Calculated properties

Task: estimate the DFT (r2SCAN) result for Mg4Ga2Sn3 [P-1].
Answer: interband ε2 (0.5 eV) 121, interband ε2 (0.75 eV) 48, interband ε2 (1 eV) 34, interband ε2 (1.25 eV) 28, interband ε2 (1.5 eV) 21 and interband ε2 (2 eV) 15

Task: estimate the r²SCAN+rVV10 result for K2Pb3(CO3)3F2 [P63/mmc].
Answer: electron density of states mass 0.65 m_e, effective density of conduction states at 300 K 1.3e+19 per cm³, distance to the next conduction band 0.24 eV, hole mass 1.5 m_e, hole density of states mass 4.4 m_e and effective density of valence states at 300 K 2.3e+20 per cm³

Task: estimate the r²SCAN+rVV10 result for C2H8Cl2N4O2Zn [P-1].
Answer: mean Bader basin volume (Zn) 11.7 Å³, mean Bader basin volume (C) 3.9 Å³, mean Bader basin volume (O) 15.6 Å³, mean Bader basin volume (N) 16.3 Å³, mean Bader basin volume (H) 3.2 Å³ and mean Bader basin volume (Cl) 33.0 Å³

Q: What does hybrid DFT (HSE06) give for LaYSbN2 [I4mm]?
A: The density of states within about 0.2 eV of the Fermi level is 0.482 states/eV per atom.